Calculated properties

r2SCAN gives KAg3O2 in Ima2 a unit cell volume (Z = 4) of 434.2 Å³ and a volume per atom of 18.09 Å³.

Stillinger-Weber (force field) predicts that Zn₅Se₄Te in I-4m2 has a cell volume of 479.7 Å³, a number of formula units Z of 2 and a volume per atom of 23.99 Å³.

r2SCAN gives LiMg₂ZnInO₅ in Cm a unit cell volume (20 atoms) of 198.0 Å³.

r2SCAN predicts that Li₇O₃ in P-3m1 has a unit cell volume of 743.2 Å³, a number of atoms in the cell of 80 and a volume per atom of 9.290 Å³.

r2SCAN predicts that Bi₂WO₆ (bismuth tungstate) in P321 has a unit cell volume of 391.0 Å³ and a number of atoms in the cell of 27.

PBEsol predicts that Mg₂CdZn₂O₅ in I-4m2 has a unit-cell volume of 251.7 Å³, a number of atoms in the cell of 20 and a volume per atom of 12.59 Å³.

r2SCAN predicts that CaFeSn2 in Cmcm has a unit cell volume of 395.0 Å³ and a number of atoms in the cell of 16.

r2SCAN predicts that Ta4W2Ti3 in P-3m1 has a unit cell volume of 153.8 Å³ and a number of formula units Z of 1.

r2SCAN gives ordered Zr₀.₅Ti₀.₅O₂ in C2/m a conventional cell volume (24 atoms) of 311.3 Å³.

PET-OMat-S (machine-learned potential) predicts that CdHfN₂ in I4₁/amd has a conventional cell volume of 206.6 Å³, a number of formula units Z of 4 and a volume per atom of 12.91 Å³.

PET-OMAD-S (machine-learned potential) gives Sn₇S₃Se₄ in R3m a unit cell volume (hexagonal axes, 42 atoms) of 1055 Å³.

r²SCAN+rVV10 predicts that RuPt in Pm-3m has a unit cell volume (Z = 1) of 29.36 Å³.

PBEsol predicts that PbGe₃O₈ in C2/m has a unit cell volume of 251.5 Å³ and a number of atoms in the cell of 24.

r2SCAN predicts that K₄Cu₂Sb₃Te₈ in R-3m has a conventional cell volume (hexagonal axes, 51 atoms) of 1687 Å³.

HSE06 predicts that Sc₂RuNi in P4/mmm has a conventional cell volume of 64.03 Å³ and a number of formula units Z of 1.

AM05 gives Cr3Si-type Nb₃Rh a unit-cell volume of 132.6 Å³ and a number of atoms in the cell of 8.